Calculated properties

Q: What does PBEsol, harmonic give for AcTe2Tl (R-3m, rhombohedral)?
A: The ratio of the lowest phonon gap's upper edge to its lower (1 if there is no gap) by PBEsol is 1.11, the zero-point energy by PBEsol is 13.2 meV per atom, the vibrational entropy at 298 K by PBEsol is 216.8 J/(mol K) and the harmonic heat capacity at 298 K by PBEsol is 98.8 J/(mol K).

Task: estimate the PBEsol result for wurtzite ZnTe (P63mc).
Answer: entropy at 298.15 K 82.26 J/(mol K)
Measurements on ZnTe (zincblende, F-43m) find a standard entropy of 77.8 J/(mol K) (298 K).

Task: estimate the PET-OMAD-S (machine-learned potential) result for IrSi3Zr (I4mm, tetragonal).
Answer: lowest optical phonon at the zone centre (negative if imaginary) 58.99 cm⁻¹, mean linear thermal expansion coefficient at 300 K 15.44 10⁻⁶/K, mean Grüneisen parameter at 300 K 3.159, heat capacity at constant pressure at 300 K 114.50 J/(mol K) and entropy at 298.15 K 152.40 J/(mol K)

Task: estimate the PBEsol result for rock-salt cesium iodide (CsI).
Answer: mean linear thermal expansion coefficient at 300 K 40.60 10⁻⁶/K, mean Grüneisen parameter at 300 K 1.656, heat capacity at constant pressure at 300 K 52.64 J/(mol K) and entropy at 298.15 K 126.22 J/(mol K)
In the lab, CsI (CsCl structure, Pm-3m) shows a Grüneisen parameter of 2.01 (high-temperature limit). In the lab, CsI (CsCl type, Pm-3m) shows a heat capacity of 51.52 J/(mol K). In the lab, CsI (Pm-3m) shows a linear thermal expansion coefficient of 48.6 10⁻⁶/K (300 K) and a standard entropy of 123.1 J/(mol K) (298 K).

Task: estimate the PET-OMAD-S (machine-learned potential) result for sinoite (disilicon dinitride oxide) (Si2N2O) (pressurized to 4 GPa).
Answer: lowest optical phonon at the zone centre (negative if imaginary) 226.9 cm⁻¹, mean linear thermal expansion coefficient at 300 K -0.691 10⁻⁶/K, mean Grüneisen parameter at 300 K -0.114, heat capacity at constant pressure at 300 K 69.25 J/(mol K) and entropy at 298.15 K 54.60 J/(mol K)
In the lab, Si2N2O (Cmc21) at ambient pressure shows a linear thermal expansion coefficient of 4.3 10⁻⁶/K (ceramic, 298 to 1273 K). In the lab, Si2N2O (sinoite, Cmc21) at ambient pressure shows a standard entropy of 44.26 J/(mol K) (298.15 K).

Task: estimate the PBEsol result for defect chalcopyrite mercury gallium selenide (HgGa2Se4).
Answer: lowest optical phonon at the zone centre (negative if imaginary) 49.58 cm⁻¹, mean linear thermal expansion coefficient at 300 K 9.558 10⁻⁶/K, mean Grüneisen parameter at 300 K 0.675, heat capacity at constant pressure at 300 K 167.30 J/(mol K) and entropy at 298.15 K 278.04 J/(mol K)

Q: What does a learned potential, harmonic, at constant volume, on a structure that the potential relaxed and DFT didn't give for Mo2Nb2O11 (C2/m, monoclinic)?
A: The harmonic heat capacity at 298 K by a learned potential is 272 J/(mol K).

Task: estimate the PBEsol result for CsCl-type RuSc.
Answer: mean linear thermal expansion coefficient at 300 K 8.968 10⁻⁶/K, mean Grüneisen parameter at 300 K 1.688, heat capacity at constant pressure at 300 K 48.56 J/(mol K) and entropy at 298.15 K 63.62 J/(mol K)

Q: What does PBEsol give for Mg2Sb2Sr (C2/m, monoclinic)?
A: The mean linear thermal expansion coefficient at 300 K is 14.01 10⁻⁶/K, the mean Grüneisen parameter at 300 K is 1.284, the heat capacity at constant pressure at 300 K is 120.80 J/(mol K) and the entropy at 298.15 K is 188.40 J/(mol K).

Q: What does PBEsol+DMFT at 1200 K with a fixed double counting, paramagnetic give for C14 FeBe2 (P63/mmc) (double counting: fixed, kelvin: 1200)?
A: The paramagnet's gap by DMFT is 0.0 eV, the mass enhancement by DMFT is 1.9, the electronic heat capacity coefficient γ by DMFT, per formula unit is 19.0 mJ/(mol K²), the paramagnet's largest lasting local moment along one axis by DMFT is 1.2 μB and the largest instantaneous local moment along one axis by DMFT is 1.93 μB.
Experimentally, FeBe2 (P63/mmc) has a band gap of 0 eV (a metal, no gap) and a Sommerfeld coefficient of 4.32 mJ/(mol K²).

Task: estimate the PBEsol result for Cu2Ge2Sr (I4/mmm, tetragonal).
Answer: lowest optical phonon at the zone centre (negative if imaginary) 49.57 cm⁻¹, mean linear thermal expansion coefficient at 300 K 15.98 10⁻⁶/K, mean Grüneisen parameter at 300 K 1.769, heat capacity at constant pressure at 300 K 123.60 J/(mol K) and entropy at 298.15 K 187.00 J/(mol K)

Q: What does PET-OMAD-S (machine-learned potential) give for hexagonal tungsten carbide (WC)?
A: The lowest optical phonon at the zone centre (negative if imaginary) is 626.9 cm⁻¹, the mean linear thermal expansion coefficient at 300 K is 3.686 10⁻⁶/K, the thermal expansion coefficient across the c axis at 300 K is 3.841 10⁻⁶/K, the thermal expansion coefficient along the c axis at 300 K is 3.374 10⁻⁶/K, the mean Grüneisen parameter at 300 K is 1.435 and the heat capacity at constant pressure at 300 K is 35.24 J/(mol K).
Experimentally, it has a linear thermal expansion coefficient of 3.84 10⁻⁶/K (295 to 673 K), a linear thermal expansion coefficient of 5.2 10⁻⁶/K (hexagonal, in the basal plane, 273 to 2673 K), a linear thermal expansion coefficient of 4.9 10⁻⁶/K (along c) and a heat capacity of 35.7 J/(mol K) (298 K).